With PBEsol+DMFT, we obtain for CuNi (R-3m) a coefficient of the T-linear term in the electronic heat capacity of 13.498 mJ/(mol K²).